Computed values

compound, space group, functional, result
monoclinic BaAl2Ge, C2/m, r2SCAN, net moment 0.00 μB/atom
HoO(NO3), Pcca, r2SCAN+rVV10, volume 11.2 Å³/atom